Computed values

- hexagonal Si$_3$N$_4$(0001) on WSi$_2$(110): r2SCAN+rVV10 (remark: this method missed its lab check) zero-frequency relative permittivity of the film in the normal direction 7.77
- Si$_2$N$_2$O(100) on TiAl(101): r2SCAN+rVV10 (remark: this method missed its lab check) zero-frequency relative permittivity of the film in the normal direction 5.45
- P3121 GeO2(10-10) on Fm-3m Al(111): r2SCAN+rVV10 (remark: this method missed its lab check) zero-frequency relative permittivity of the film in the normal direction 6.47